InGa₂As₃ (space group Imm2)
functional: r²SCAN
unit cell volume: 294.5 Å³
number of formula units Z: 2
volume per atom: 24.54 Å³

ordered HgS₀.₅Se₀.₅ (space group R3m)
functional: GGA-PBEsol
remark: doubtful
unit cell volume (hexagonal axes): 327.6 Å³
number of atoms in the cell: 12

SrHfO3 (space group Pnma)
functional: GGA-PBEsol
cell volume (20 atoms): 267.2 Å³

Ga4PAs3 (space group Amm2)
functional: SevenNet-l3i5 (machine-learned potential)
unit cell volume (16 atoms): 366.7 Å³
volume per atom: 22.92 Å³

Cu₂MnGa (space group Fm3̄m)
functional: r²SCAN-L
conventional cell volume: 207.7 Å³
number of formula units Z: 4

Ta2O5 (space group I4/mmm)
functional: DFT-LDA
cell volume: 260.7 Å³
number of formula units Z: 2

WHfCN (space group R3m)
functional: MACE-MPA-0 (machine-learned potential)
cell volume V (hexagonal axes, 12 atoms): 132.7 Å³
volume per atom: 11.05 Å³

Ba3Rh4Ge16 (space group I4/mmm)
functional: r²SCAN+rVV10
conventional cell volume: 945.3 Å³
number of formula units Z: 2